Simulation summary

rhombohedral TlZn4Sb3O12 (R3, No. 146)
functional: r²SCAN
C15: 10.5 GPa

monoclinic Ca2LaMoO6 (P2_1/c, No. 14)
functional: r2SCAN+U
C44: 50.2 GPa
C55: 52.5 GPa
C66: 64.3 GPa
C15: 0.4 GPa
C25: -20.4 GPa
C35: 11.1 GPa

tetragonal CaCoAuP (P4/nmm, No. 129)
functional: r²SCAN
C11: 178 GPa
C12: 62.9 GPa
C13: 54.4 GPa
C33: 106 GPa
C44: 19.6 GPa
C66: 79.5 GPa

Zn3CrN4 (Pmn21)
functional: r²SCAN
C44: 61.0 GPa
C55: 63.4 GPa
C66: 63.3 GPa

monoclinic La3Pd4Al7 (C2/m, No. 12)
functional: r²SCAN
C46: 3.3 GPa

rhombohedral MnCr2GeSe6 (R3, No. 146)
functional: r2SCAN+U and HSE06
C11: 123 GPa
C12: 49.1 GPa
C13: 49.1 GPa
C33: 113 GPa
C44: 42.5 GPa
C14: -5.0 GPa

monoclinic CaLaGa3OS6 (P2_1, No. 4)
functional: r²SCAN
C44: 30.8 GPa
C55: 27.5 GPa
C66: 27.8 GPa
C15: 3.5 GPa
C25: 0.9 GPa
C35: 2.1 GPa

W2Mn3Si (P63/mmc)
functional: r²SCAN
C11: 490 GPa
C12: 150 GPa
C13: 125 GPa
C33: 497 GPa
C44: 133 GPa